DFT-r2SCAN run on Ir2TcW (space group Cmcm, No. 63) finished: E above hull = 0.0 meV/atom, cohesive energy Ec = 7.50 eV/atom, electronic density of states at the Fermi level N(EF) = 0.49 per eV per atom, γ_band = 4.64 mJ/(mol K²), crystal density = 19.14 g/cm³, energy of formation including the spin-orbit interaction = -0.373 eV/atom
PBEsol+DMFT run on FTi (space group R-3m, No. 166), atomically thin sheet, number of layers: 1 finished: γ = 1.822 mJ/(mol K²)
DFT-r2SCAN run on D022 VAl3 (space group I4/mmm) finished: constant-volume heat capacity (Cv, 50 K) = 5.2 J/(mol K), constant-volume heat capacity (Cv, 100 K) = 32.0 J/(mol K), constant-volume heat capacity (Cv, 200 K) = 70.8 J/(mol K), constant-volume heat capacity (Cv, 298 K) = 84.8 J/(mol K), constant-volume heat capacity (Cv, 600 K) = 95.6 J/(mol K), constant-volume heat capacity (Cv, 1000 K) = 98.4 J/(mol K)
DFT-r2SCAN run on Al4NiRhY2 (space group Amm2, No. 38) finished: E above hull = 7 meV/atom, cohesive energy Ec = 4.87 eV/atom, electronic density of states at the Fermi level N(EF) = 0.57 per eV per atom, γ_band = 10.64 mJ/(mol K²), crystal density = 5.07 g/cm³
DFT-r2SCAN run on Ge2SbTi5 (space group I4/mcm, No. 140) finished: E above hull = 26 meV/atom, cohesive energy Ec = 4.89 eV/atom, electronic density of states at the Fermi level N(EF) = 0.93 per eV per atom, γ_band = 17.52 mJ/(mol K²), crystal density = 6.22 g/cm³, energy of formation including the spin-orbit interaction = -0.677 eV/atom
PBEsol+DMFT run on Pd3TiZn4 (space group P4/mmm, No. 123) finished: γ = 11.584 mJ/(mol K²)
DFT-r2SCAN run on Sc5CoNi2In2 (space group P4/mbm) finished: E above hull = 90 meV/atom, cohesive energy Ec = 4.30 eV/atom, electronic density of states at the Fermi level N(EF) = 0.61 per eV per atom, γ_band = 14.3 mJ/(mol K²), crystal density = 5.60 g/cm³
PBEsol+DMFT run on As3MoTaW (space group R3, No. 146), in the TaWMoP3 lattice finished: γ = 7.206 mJ/(mol K²)
r2SCAN with the coupling to phonons run on hexagonal B2V finished: Sommerfeld coefficient γ (r2SCAN, SOC-corrected where applicable) = 3.79 mJ/(mol K²) [experiment: Sommerfeld coefficient = 4.83 mJ/(mol K²)]
PBEsol+DMFT run on CoFe3Mn3Pt (space group P4mm, No. 99) finished: γ = 82.96 mJ/(mol K²)
r2SCAN+DMFT at 600 K with a fixed double counting run on Ni2Y4Zn3 (space group P2/m, No. 10) finished: spectral weight on magnetic ions normalised to the total at the poorer edge of the DMFT energy gap, assigned 0 if there is no gap or a broad band sets it = 0.00 %, electronic heat capacity coefficient by DMFT = 12.6 mJ/(mol K²)
PBEsol+DMFT run on NbSe6Te2W3 (space group P-6m2, No. 187) finished: γ = 19.88 mJ/(mol K²)